First-principles data

DFT (r2SCAN) gives Ce2Ni3Si4Tc (P-4m2, #115) an average volume per atom of 15.8 Å³ per atom.
DFT (r2SCAN) predicts that IrSi3Y (I4mm, #107) has an Eliashberg coupling constant λ of 0.41, a share of the total EPC constant due to the three lowest-frequency phonon branches of 26 %, a critical temperature for superconductivity of 0.41 K, an anisotropic Tc of 0.47 K, a Tc (McMillan) of 0.50 K and an Allen–Dynes Tc of 0.50 K.
hybrid DFT (HSE06) predicts that In in place of Ga at the interface of Pt(311) on GaN(10-10) (2.02×10¹⁴ per cm²) (remark: an idealized interface; the same calculation in r2SCAN failed its lab check on Si and Ge) has a ΦBn of 2.08 eV and a hole barrier height of 1.11 eV.
r²SCAN+rVV10 predicts that BaCsNbS4 (P2_1/m, #11) has an elastic stiffness C46 of -2.5 GPa.
r²SCAN+rVV10 gives amorphous silicon yttrium aluminum oxide (Y/(Si+Y+Al) = 0.22, Al/(Si+Y+Al) = 0.09) (remark: a learned potential made the glass) a dens. of 3.035 g/cm^3, a Young's modulus E of 81.334 GPa, a ⟨CN_cation⟩ of 4.548, a mean bond length of 1.855 Å and a formation energy per atom of -3.159 eV per atom.
DFT (r2SCAN) gives C3La2N6 (C2/m, #12) a high-frequency dielectric constant of 4.20, an ionic permittivity of 7.76, an optical index n of 2.05, a Δn of 0.661, a sub-gap reflectivity R of 0.118 and an electronic contribution to the polarizability of 20.3 Å³ per formula unit.
DFT (r2SCAN) gives ClN2Sr2 (C2/c, #15) (biaxial ε∥ = -3%, (001) plane) a calculated energy band gap of 0.00 eV.
r²SCAN+U predicts that MnTiGeO5 (Pnnm) has a magnetic moment of 0.00 μB/atom.